DFT results

formula, symmetry, case, theory, result
Ba₃Fe₂Ga₂Al₂O₁₂, P2₁, -, r2SCAN+U, magnetic moment 0.00 μB per atom
MgZn₂O₃, P3m1, biaxially strained by +1.5% in the (0001) plane, DFT (r2SCAN), strain along the (0001) plane normal -1.118 %